Calculated properties

- K2SiN2 [Ibam]: r2SCAN meta-GGA unit-cell volume 329.4 Å³, number of atoms in the cell 20
- ScLi2BS4 [I-4]: r2SCAN meta-GGA cell volume (Z = 2) 304.8 Å³, volume per atom 19.05 Å³
- MgY2O4 [Cmcm]: r2SCAN+D3(BJ) volume of the unit cell 364.9 Å³, number of atoms in the cell 28, volume per atom 13.03 Å³
- K3NO4 [Pnma]: HSE06 hybrid DFT unit cell volume 499.5 Å³, number of atoms in the cell 32
- SnNd3N [Pm-3m]: DFT (PBEsol) conventional cell volume (Z = 1) 115.2 Å³
- CoRb3H6 [Fm-3m]: HSE06 hybrid DFT volume of the unit cell (40 atoms) 623.2 Å³
- GaAsHI [P3m1]: r2SCAN+rVV10 unit cell volume 98.08 Å³, number of atoms in the cell 4
- MnPd2Co2 [R3m]: PET-OMat-S (machine-learned potential) cell volume (hexagonal axes) 200.4 Å³, number of formula units Z 3